Simulation summary

Crystal	Symmetry	Functional	Result
LiYHf5Zr10O30	P1, No. 1	r2SCAN	conventional cell volume (47 atoms) 571.1 Å³; volume per atom 12.15 Å³
YRhIrIn	F-43m, No. 216	r2SCAN	volume of the unit cell (Z = 4) 289.4 Å³
InAlBi2	P3m1, No. 156	rSCAN	unit cell volume 142.5 Å³; number of formula units Z 1
TaP	P-62m, No. 189	LAK	unit cell volume (6 atoms) 109.8 Å³
LuHfCo2	Fm-3m, No. 225	r2SCAN	cell volume V (16 atoms) 265.0 Å³; volume per atom 16.56 Å³
CaAgP	P63/mmc, No. 194	r2SCAN	cell volume V 125.2 Å³; number of formula units Z 2
V2CGe	R3m, No. 160	r2SCAN	unit cell volume (hexagonal axes) 140.3 Å³; number of formula units Z 3
Al5PAs3Sb	Imm2	PBE	unit cell volume 483.8 Å³; number of formula units Z 2